{"formula": "CdAlSbSe", "sg": "No. 160", "xc": "PET-OMAD-S (machine-learned potential)", "S at 298.15 K [J/(mol K)]": 152.00}
{"formula": "LuYCo4", "sg": "Immm", "xc": "r2SCAN, quasi-harmonic to first order, at constant pressure, with the electrons' part, if any", "C_P (r²SCAN, T = 300 K) [J/(mol K)]": 143.4}
{"formula": "ZrCrN", "sg": "No. 129", "xc": "PBEsol+DMFT", "Sommerfeld coefficient γ [mJ/(mol K²)]": 5.928}
{"formula": "LaRhGa", "sg": "P4/nmm", "case": "(100) surface, 8.6 Å film", "xc": "PBEsol+DMFT", "Sommerfeld coefficient γ [mJ/(mol K²)]": 4.371}
{"formula": "Rh12Ir3Cu", "sg": "No. 123", "xc": "DFT (r2SCAN)", "energy above the convex hull [meV atom⁻¹]": 25, "cohesive energy [eV atom⁻¹]": 5.65, "electronic DOS g(E_F) [per eV per atom]": 1.14, "unrenormalised electronic heat capacity coefficient [mJ/(mol K²)]": 43.0, "calculated density [g/cm3]": 14.2, "E_form (SOC) [eV atom⁻¹]": 0.000}
{"formula": "SrRuO3", "sg": "Pnma", "xc": "DFT (r2SCAN)", "heat capacity C_p at 300 K [J/(mol K)]": 104.5, "specific heat capacity at 300 K [J/g·K]": 0.442, "C_el [J/(mol K)]": 1.0}
{"formula": "YRh2B2C", "sg": "No. 139", "xc": "DFT (r2SCAN)", "heat capacity C_v at 50 K [J/(mol K)]": 23.4, "heat capacity C_v at 100 K [J/(mol K)]": 56.4, "heat capacity C_v at 200 K [J/(mol K)]": 96.6, "heat capacity C_v at 298 K [J/(mol K)]": 116.4, "heat capacity C_v at 600 K [J/(mol K)]": 137.4, "heat capacity C_v at 1000 K [J/(mol K)]": 144.6}
{"formula": "Ta3Mo2Fe", "sg": "No. 123", "xc": "PBEsol+DMFT", "Sommerfeld coefficient γ [mJ/(mol K²)]": 16.680}